BaLaAuSe2S (Cmcm) / r2SCAN+rVV10 / density-of-states mass of conduction electrons: 0.95 m_e / electron effective density of states (Nc) at 300 K: 2.3e+19 cm^-3 / spacing of the two lowest CBs: 0.09 eV / hole effective mass mh*: 0.66 m_e / hole density-of-states effective mass: 0.72 m_e / Nv at 300 K: 1.5e+19 cm^-3